{"formula": "zirconium niobium molybdenum sulfide (ZrNbMoS5)", "sg": "P3", "xc": "r²SCAN+rVV10", "crystallographic density D_x [g cm⁻³]": 4.75, "energy above the convex hull of competing phases [meV per atom]": 61, "E_coh [eV/atom]": 5.60, "N(E_F) [per eV per atom]": 0.26}
{"formula": "cesium scandium titanium sulfide (Cs3Sc3Ti2S10)", "sg": "Cm", "xc": "rev-vdW-DF2", "crystallographic density D_x [g cm⁻³]": 3.34, "energy above the convex hull of competing phases [meV per atom]": 33}
{"formula": "manganese chromium oxide (Mn6Cr9O20)", "sg": "Cm", "xc": "r²SCAN+U", "crystallographic density D_x [g cm⁻³]": 4.90}
{"formula": "iron gallium oxide (FeGaO4)", "sg": "I41md", "xc": "DFT (r2SCAN)", "crystallographic density D_x [g cm⁻³]": 5.539, "average nearest-neighbor distance [Å]": 1.830, "a [Å]": 6.266, "cell length c [Å]": 5.790, "mean distance d_avg of the 6 nearest atoms from the Ga site [Å]": 1.944}
{"formula": "ZnMnTeO6", "sg": "P312", "xc": "r²SCAN+U", "crystallographic density D_x [g cm⁻³]": 5.92, "energy above the convex hull of competing phases [meV per atom]": -11}
{"formula": "yttrium copper magnesium sulfide (Y2Cu2MgS5)", "sg": "P21/c", "xc": "DFT (r2SCAN)", "crystallographic density D_x [g cm⁻³]": 4.26, "energy above the convex hull of competing phases [meV per atom]": 19, "E_coh [eV/atom]": 4.85}
{"formula": "a-Co78P22 (at.%)", "xc": "DFT (r2SCAN)", "remark": "a learned potential made the glass", "dens. [g cm⁻³]": 8.051, "mean coordination number ⟨r⟩": 11.925, "bond length (mean) [Å]": 2.481, "ΔE_f [eV/atom]": -0.125}
{"formula": "Hf4TaNbAl2 intermetallic", "sg": "Amm2", "xc": "DFT (r2SCAN)", "crystallographic density D_x [g cm⁻³]": 11.22, "energy above the convex hull of competing phases [meV per atom]": 47, "E_coh [eV/atom]": 6.10, "N(E_F) [per eV per atom]": 0.63}